Computed values

AgMgCdInTe4 in I-4 by r2SCAN+rVV10 -> mass density 5.35 g cm⁻³, E_compound − E_competing phases 10 meV atom⁻¹, atomisation energy per atom 2.91 eV atom⁻¹
glassy Ge₀.₁₇Sb₀.₃Te₀.₃₄Se₀.₁₉ by r2SCAN+rVV10 (remark: a learned potential made the glass) -> ρ 5.55 g cm⁻³